Q: What does phonons alone in r2SCAN, at 300 K give for ScTiN2 [C2/m]?
A: The electron mean free path λ at room temperature (r2SCAN, with any SOC correction) is 7.0 nm and the ρ$_{ph}$(300 K) is 18.44 μΩ cm.

Task: estimate the PBEsol+DMFT at 600 K result for CsMn4AsS3 [Cmcm] (double counting: following, kelvin: 600).
Answer: magnetic-ion character at the poorer band edge in DMFT, set to 0 if gapless or if a wide band determines the gap 29 %

Q: What does optPBE-vdW give for the (101) surface of Ti5MoRu4 [P4/mmm] (12.0 Å film)?
A: The WF is 3.94 eV.

Q: What does r2SCAN give for the neutral silicon vacancy (V$_\text{Si}$) in orthorhombic MgSiN$_{2}$ (Si-rich regime)?
A: The change in net magnetisation is 0.0 μB.

Task: estimate the r2SCAN result for Ta$_{5}$Nb$_{4}$Pt [P4/mmm] (remark: metallic, and in good metals electrons carry most of the heat).
Answer: bulk-to-shear modulus ratio 3.95, longitudinal speed of sound 4.43 km s⁻¹, speed of sound (transverse waves) 1.93 km s⁻¹, average elastic wave velocity v$_{m}$ 2.18 km s⁻¹, θ$_{Debye}$ 249 K and lower limit of lattice thermal conductivity 0.68 W m⁻¹ K⁻¹

Q: What does r2SCAN+rVV10 give for C$_{13}$H$_{13}$Cl$_{3}$CuN$_{4}$O$_{2}$ [P$\bar{1}$]?
A: The distance to the convex hull is 175 meV per atom, the E$_{coh}$ per atom is 4.86 eV/atom and the crystallographic density D$_{x}$ is 1.89 g/cm^3.

Task: estimate the r2SCAN result for NaPbBrF$_{2}$ [P4mm].
Answer: distance to the convex hull 11 meV per atom, E$_{coh}$ per atom 3.68 eV/atom, crystallographic density D$_{x}$ 5.12 g/cm^3 and ΔH$_{f}$ (incl. SOC) -2.214 eV/atom

Q: What does r2SCAN+rVV10 give for Cs$_{3}$Na$_{2}$InI$_{6}$ [C2/m]?
A: The centroid of the occupied I 5p PDOS (E$_{VBM}$ = 0) is -1.65 eV.

Task: estimate the r2SCAN result for LiScHf$_{2}$O$_{6}$ [R3].
Answer: CBM effective mass 1.67 mₑ

Q: What does r2SCAN give for Bi$_{2}$(CO$_{3}$)$_{3}$ [I2$_{1}$3]?
A: The lower limit of lattice thermal conductivity is 0.64 W m⁻¹ K⁻¹.

Task: estimate the HSE06 result for Ho$_{5}$Ir$_{2}$O$_{12}$ [C2/m] (remark: 4f levels left out).
Answer: calculated lowest direct bandgap 0.23 eV

Q: What does r2SCAN+rVV10 give for AgInTe$_{2}$(001) [I$\bar{4}$2d] deposited on CsF(100) [Fm$\bar{3}$m]?
A: The interface separation energy is 0.13 J/m², the shortest distance across the interface is 2.67 Å and the potential step due to the interface dipole is 0.71 eV.

Q: What does r2SCAN+rVV10 give for amorphous Hf64Sc28Zr8 oxynitride with 22% N (remark: a learned potential made the glass; this method failed its lab check; its conductivities tend to be low)?
A: The κ$_{AF}$(600 K) is 0.992 W m⁻¹ K⁻¹.

Q: What does r2SCAN+rVV10 give for C12H12CoN2O6V2 [P-1]?
A: The molecular-field ordering temperature is 31 K, the θ$_{CW}$ is -30 K, the bandwidth of spin-wave excitations is 2.5 meV and the speed of the fastest magnons is 1.5 km s⁻¹.

Q: What does r2SCAN give for orthorhombic NdFeO$_{3}$?
A: The AFM transition temperature T$_{N}$ with 4f local moments omitted is 640 K, the MFA critical temperature neglecting the 4f magnetic moments is 869 K, the Weiss constant θ without 4f-electron moments is -803 K, the bandwidth of spin-wave excitations is 100 meV and the speed of the fastest magnons is 35 km s⁻¹.

Q: What does HSE06 give for Mn$_{2}$Fe$_{2}$HfZrSi$_{4}$ [C222]?
A: The density of states within about 0.4 eV of the Fermi energy is 0.279 states/eV per atom, the degree of spin polarisation around E$_{F}$ is -15.98 % and the maximum site-projected spin moment is 3.595 μB.